{"formula": "Ru", "source": "experimental", "Sommerfeld coefficient [mJ/(mol K²)]": 3}
{"formula": "TiBe2", "source": "experimental", "Sommerfeld coefficient [mJ/(mol K²)]": 56.4}
{"formula": "Mn", "source": "experimental", "Sommerfeld coefficient [mJ/(mol K²)]": 13.8}
{"formula": "Ni (approximate, below 5 K)", "source": "experimental", "Sommerfeld coefficient [mJ/(mol K²)]": 7.3}
{"formula": "PuCoGa5 (normal state)", "source": "experimental", "Sommerfeld coefficient [mJ/(mol K²)]": 77}
{"formula": "CeSn3.05 (zero field, at 0 K)", "source": "experimental", "Sommerfeld coefficient [mJ/(mol K²)]": 61}
{"formula": "CeAl3 (low temperature, heavy fermion)", "source": "experimental", "Sommerfeld coefficient [mJ/(mol K²)]": 1600}
{"formula": "Ti0.75Mo0.25 (quenched, nominal composition)", "source": "experimental", "Sommerfeld coefficient [mJ/(mol K²)]": 7}
{"formula": "CePdAl (in 12 T along c, 4f part, extrapolated to 0 K)", "source": "experimental", "Sommerfeld coefficient [mJ/(mol K²)]": 57}
{"formula": "Rh0.65Cu0.35 (Rh removed from surface)", "source": "experimental", "Sommerfeld coefficient [mJ/(mol K²)]": 2.8}
{"formula": "TaC0.83", "source": "experimental", "Sommerfeld coefficient [mJ/(mol K²)]": 2.1}
{"formula": "Nb0.875Ti0.125", "source": "experimental", "Sommerfeld coefficient [mJ/(mol K²)]": 8.9}
{"formula": "Ti", "source": "experimental", "Sommerfeld coefficient [mJ/(mol K²)]": 3.34}
{"formula": "BaRu4Sb12 (Im-3, filled skutterudite, C/T extrapolated to 0 K)", "source": "experimental", "Sommerfeld coefficient [mJ/(mol K²)]": 9}
{"formula": "Cu (Fm-3m, fcc)", "source": "experimental", "Sommerfeld coefficient [mJ/(mol K²)]": 0.744}
{"formula": "Lu", "source": "experimental", "Sommerfeld coefficient [mJ/(mol K²)]": 8.3}